{"compound": "NbOI2", "space_group": "C2", "method": "r2SCAN+rVV10 and r2SCAN", "remark": "signs depend on the cell's orientation", "d34 coefficient [pC/N]": 4.2, "d36 coefficient [pC/N]": -1.2}
{"compound": "Zn4P6N12Se", "space_group": "No. 217", "method": "r2SCAN meta-GGA", "remark": "signs depend on the cell's orientation", "d14 coefficient [pC/N]": 1.2}
{"compound": "Ca2MgSb2", "space_group": "Cmc21", "method": "r2SCAN+rVV10 and r2SCAN", "remark": "signs depend on the cell's orientation", "d15 coefficient [pC/N]": 0.3, "d24 coefficient [pC/N]": -7.3, "d31 coefficient [pC/N]": -4.6, "d32 coefficient [pC/N]": -21.0, "d33 coefficient [pC/N]": 48.0}
{"compound": "GeAsP", "space_group": "No. 4", "method": "r2SCAN+rVV10 and r2SCAN", "remark": "signs depend on the cell's orientation", "d14 coefficient [pC/N]": 4.8, "d16 coefficient [pC/N]": -0.2, "d21 coefficient [pC/N]": 0.3, "d22 coefficient [pC/N]": 0.0, "d23 coefficient [pC/N]": -3.3, "d25 coefficient [pC/N]": 6.0}
{"compound": "LaGeSbO6", "space_group": "P312", "method": "r2SCAN meta-GGA", "remark": "signs depend on the cell's orientation", "d14 coefficient [pC/N]": 3.4, "d22 coefficient [pC/N]": -2.1}
{"compound": "Gd3CuSiS7", "space_group": "P63", "method": "r2SCAN and HSE06", "remark": "signs depend on the cell's orientation", "d14 coefficient [pC/N]": -1.9, "d15 coefficient [pC/N]": -6.5, "d31 coefficient [pC/N]": -9.1, "d33 coefficient [pC/N]": 21.5}